First-principles data

When BaSrPdO3 (C2/m) is calculated with r2SCAN, the energy separation ΔE to the next valence band is 0.04 eV.
When AuF4K (I4/mcm) is calculated with r2SCAN, the energy separation ΔE to the next valence band is 0.00 eV.
When C8H22I6N2Sn2 (C2/c) is calculated with r2SCAN+rVV10, the energy separation ΔE to the next valence band is 0.00 eV.
When AlH3Na (Imm2) is calculated with r2SCAN, the energy separation ΔE to the next valence band is 2.44 eV.